DFT results

We ran r²SCAN on Ga2Ti6B (P-62m, no. 189) and found that its cell volume V is 137.1 Å³, its number of atoms in the cell is 9 and its volume per atom is 15.23 Å³.
We ran r²SCAN on ScInAlN3 (Imm2) and found that its volume of the unit cell is 130.5 Å³ and its number of formula units Z is 2.
We ran r2SCAN+rVV10 on GeS3 (C2221, no. 20) and found that its volume of the conventional unit cell (Z = 12) is 1155 Å³.
We ran r2SCAN+rVV10 on C4H9NO (P21/c, no. 14) and found that its unit-cell volume is 475.2 Å³ and its number of atoms in the cell is 60.